## CdSO4 [Cmcm]
r2SCAN results
Frohlich mass (hole): 1.7 m_e
Frohlich mass (electron): 0.44 m_e

## Si0.59375Ge0.28125Sn0.125/Ge on Ge(001)
HSE06+SOC results
hole barrier from the first layer into the second: -0.295 eV
calculated first layer's gap: 0.761 eV
calculated second layer's gap: 0.716 eV

## Y6BiTe5 [C2/m]
r2SCAN+rVV10 results
field gradient Vzz (Bi): 1.61 ×10²¹ V/m²
field gradient's asymmetry (Bi): 0.33
quadrupole coupling size (Bi): 16.5 MHz
highest NQR line (Bi): 2.72 MHz

## PaP2S6 [P4_2/m]
r2SCAN+rVV10 results
other spins edge below the valence band top: 1.71 eV
other spins edge above the conduction band bottom: 0.41 eV

## Na2InPuBr8 [P2/m]
r2SCAN+rVV10 results
energy above hull: 48 meV/atom
cohesive energy: 3.24 eV/atom
density: 4.64 g/cm³
formation energy with spin-orbit coupling: -1.520 eV/atom

## MnFeAl4 [P4/mmm]
PBEsol+SOC results
density of states within about 0.2 eV of the Fermi level: 0.387 states/eV per atom
largest spin moment on one atom: 1.073 μB
largest orbital moment on one atom, in size: 0.032 μB

## RhPdZn6 [P4/mmm]
r2SCAN results
formation energy: -0.4 eV/atom

## V4O7 [P-1]
r2SCAN+U results
energy above hull: 0.0 meV/atom
density: 4.69 g/cm³

## MnAs4S7 [C2/m]
r2SCAN+rVV10 results
mean spins with what they induce (Mn): 5 μB

## Cs3Cr2Cl9 [P6_3/mmc]
r2SCAN+U+rVV10 results
vibrational free energy (50 K): 29 meV/atom
vibrational free energy (100 K): 23 meV/atom
vibrational free energy (200 K): 0.0 meV/atom
vibrational free energy (298 K): -34 meV/atom
vibrational free energy (600 K): -180 meV/atom
vibrational free energy (1000 K): -434 meV/atom

## La11V4O26 [P-1]
r2SCAN+U results
bulk over shear modulus: 2.31
longitudinal sound speed: 5.22 km/s
transverse sound speed: 2.74 km/s
mean sound speed: 3.06 km/s
Debye temperature: 361 K
minimum lattice thermal conductivity: 0.94 W/(m K)

## NaAgFeF6 [P42nm]
r2SCAN+U shifted to the HSE06 gap results
refractive index at 589 nm (across c): 2.08
refractive index at 589 nm (along c): 1.76

## Ni2B [Pnma], (001) surface, 9.3 Å film
HSE06 results
remark: doubtful: it includes the strain energy of another functional's geometry
surface energy: 2.1 J/m2

## PrRhIn5 [P4/mmm], dilute limit of Si doping
r2SCAN results
remark: it replaces In
heat of solution at saturation: 0.71 eV
change of volume: -7.2 Å³ per solute atom

## C49-TiSi2(010)/Si(001) interface
HSE06 results
remark: an idealized interface; the same calculation in r2SCAN failed its lab check
electron barrier: 0.53 eV
hole barrier: 0.62 eV

## Hf4NbSn3 [I4/mcm]
r2SCAN results
bulk modulus: 130 GPa